{"compound": "KMgBO3", "space_group": "C2/c, No. 15", "method": "PBEsol", "unit cell volume (24 atoms) [Å³]": 278.5, "volume per atom [Å³]": 11.60}
{"compound": "SnWO5", "space_group": "Pm, No. 6", "method": "PBE", "unit cell volume [Å³]": 96.74, "number of formula units Z": 1, "volume per atom [Å³]": 13.82}
{"compound": "YCI", "space_group": "C2/m, No. 12", "method": "PBE", "unit cell volume (Z = 4) [Å³]": 326.8}
{"compound": "Ti2PdSi2", "space_group": "Immm, No. 71", "method": "r2SCAN+SOC", "unit cell volume [Å³]": 149.2, "number of atoms in the cell": 10, "volume per atom [Å³]": 14.92}
{"compound": "Cs2BaCl2Br2", "space_group": "I4/mmm, No. 139", "method": "LDA", "unit cell volume (14 atoms) [Å³]": 565.3, "volume per atom [Å³]": 40.38}
{"compound": "HfSnSe2S2", "space_group": "P1", "method": "PBEsol", "unit cell volume (Z = 2) [Å³]": 256.7}
{"compound": "Hf4ZrAl3C7", "space_group": "P3m1, No. 156", "method": "r2SCAN", "unit cell volume (15 atoms) [Å³]": 183.6, "volume per atom [Å³]": 12.24}
{"compound": "RuSn4P4", "space_group": "P1, No. 1", "method": "MACE-MPA-0 (machine-learned potential)", "unit cell volume (9 atoms) [Å³]": 200.0, "volume per atom [Å³]": 22.22}